Simulation summary

Q: What does revTPSS give for MoCoSi [No. 216] (remark: another spin order may be lower)?
A: The magnetic moment is 0.76 μB/formula unit.